compound & space group & case & functional & remark & result \\
\hline
cubic Pd3 Sn1 & Fm$\bar{3}$m & lattice parameters set to Cu$_3$Sn values & PBEsol+DMFT & - & largest lasting moment of a d shell in the paramagnet 0.019 μB; largest instantaneous moment of a d shell 0.667 μB; mass enhancement of the quasiparticles 1.024 \\
TiVP & Pnma & - & r²SCAN & - & elastic constant (C11) 353 GPa; elastic constant (C12) 147 GPa; elastic constant (C13) 94.7 GPa; elastic constant (C22) 298 GPa; elastic constant (C23) 117 GPa; elastic constant (C33) 403 GPa \\
tetragonal Ba2 S5 W1 & I4mm & - & r2SCAN+rVV10 & - & electron density of states mass 1.0 m_e; effective density of conduction states at 300 K 2.6e+19 per cm³; distance to the next conduction band 1.28 eV; hole mass 0.83 m_e; hole density of states mass 0.98 m_e; effective density of valence states at 300 K 2.4e+19 per cm³ \\
monolayer Sb2Te3 on ZrTe2 & - & - & r2SCAN+rVV10 with HSE06 band edges & this method failed a lab check: a barrier's change between two contacts, against spectra & electron barrier 0.446 eV; hole barrier 0.288 eV \\
orthorhombic S2 Sb2 Se1 & Pnnm & - & PET-OMAD-S+D3(BJ) (machine-learned potential) & - & volume 24.8 Å³/atom \\
trigonal N1 W1 Zr1 & P31m & - & PBEsol & - & lowest optical phonon at the zone centre (negative if imaginary) 124.6 cm⁻¹; resistivity from phonons at 300 K (in the basal plane) 37.09 μΩ cm; resistivity from phonons at 300 K (along c) 26.08 μΩ cm; electron-phonon coupling constant λ 0.341; electrons' mean free path at 300 K 5.880 nm \\
triclinic Ca4 N4 Ru1 & P$\bar{1}$ & - & r²SCAN & - & shear modulus 50.7 GPa; Young's modulus 130 GPa; Poisson ratio 0.28; density 3.86 g/cm³; hydrostatic bulk modulus 97.3 GPa; universal anisotropy index 0.42 \\
monoclinic Cu1 Mg1 Mn3 O8 & C2/m & - & HSE06 & - & computed band gap 2.02 eV \\